Q: What does DFT (r2SCAN) give for Co2HfGa (space group P4/mmm)?
A: The perceptual lightness L* is 74, the CIE a* is 0.00, the CIE 1976 b* coordinate is -3 and the C* (CIELAB color) is 3.

Task: estimate the DFT (r2SCAN) result for Y2Ni2Zn3 (space group C2/m).
Answer: perceptual lightness L* 78, CIE a* 2, CIE 1976 b* coordinate 1 and C* (CIELAB color) 2

Q: What does DFT (r2SCAN) give for YThAl6 (space group P-6m2)?
A: The perceptual lightness L* is 86, the CIE a* is -4, the CIE 1976 b* coordinate is 5 and the C* (CIELAB color) is 6.

Q: What does DFT (r2SCAN) give for Mg3Al8 (space group C2/m)?
A: The perceptual lightness L* is 95, the CIE a* is -1, the CIE 1976 b* coordinate is -1 and the C* (CIELAB color) is 1.

Task: estimate the r²SCAN+rVV10 result for IrAsTe4 (space group P2/m).
Answer: perceptual lightness L* 82, CIE a* -1, CIE 1976 b* coordinate -3 and C* (CIELAB color) 3

Task: estimate the r²SCAN+rVV10 result for CoNbTe5 (space group Cmcm).
Answer: perceptual lightness L* 72, CIE a* 1, CIE 1976 b* coordinate 1 and C* (CIELAB color) 1

Task: estimate the DFT (r2SCAN) result for Sr3Cu4 (space group Cmcm).
Answer: perceptual lightness L* 83, CIE a* -1, CIE 1976 b* coordinate 7 and C* (CIELAB color) 7

Q: What does r²SCAN+rVV10 give for BaPtBr5 (space group C2/c)?
A: The perceptual lightness L* is 57, the CIE a* is 9, the CIE 1976 b* coordinate is 8 and the C* (CIELAB color) is 13.

Q: What does DFT (r2SCAN) give for LaMgPd4Sn2 (space group R-3m)?
A: The perceptual lightness L* is 73, the CIE a* is 10, the CIE 1976 b* coordinate is 10 and the C* (CIELAB color) is 15.

Q: What does DFT (r2SCAN) give for ZrCo3Si2 (space group P6/mmm)?
A: The perceptual lightness L* is 77, the CIE a* is -2, the CIE 1976 b* coordinate is 2 and the C* (CIELAB color) is 3.

Task: estimate the DFT (r2SCAN) result for SrCaGe4 (space group Immm).
Answer: perceptual lightness L* 69, CIE a* 2, CIE 1976 b* coordinate -9 and C* (CIELAB color) 9

Q: What does DFT (r2SCAN) give for TaNb2Ir3 (space group P4/mmm)?
A: The perceptual lightness L* is 79, the CIE a* is -3, the CIE 1976 b* coordinate is -5 and the C* (CIELAB color) is 5.